Computed values

cubic AgLa3 (space group Pm-3m, no. 221) was studied in r2SCAN+rVV10, where its unit-cell volume equals 121.8 Å³ and its number of atoms in the cell equals 4.
Within r²SCAN, Na2Ge2O5 (space group P21/c) is found to have a unit-cell volume (36 atoms) of 506.9 Å³.
Within PET-OMAD-S (machine-learned potential), CsCl-type PtSc is found to have a unit-cell volume (Z = 1) of 34.60 Å³ and a volume per atom of 17.30 Å³.
ferroelectric LiTaO3 (space group R3c) was studied in PBE, where its unit-cell volume (hexagonal axes, Z = 6) equals 324.5 Å³ and its volume per atom equals 10.82 Å³.
hexagonal PbPd2 (space group P63/mmc, no. 194) was studied in PBEsol, where its unit-cell volume equals 104.8 Å³ and its number of formula units Z equals 2.
rhombohedral Mg3Ba2Ge (space group R-3m, no. 166) was studied in HSE06, where its unit-cell volume (hexagonal axes, Z = 3) equals 542.2 Å³.
orthorhombic Nb5Si2 (space group Cmmm, no. 65) was studied in r²SCAN, where its unit-cell volume equals 708.1 Å³ and its number of atoms in the cell equals 42.
Within PBE, monoclinic NiCdTe2 (space group Cm, no. 8) is found to have a unit-cell volume (Z = 2) of 236.0 Å³.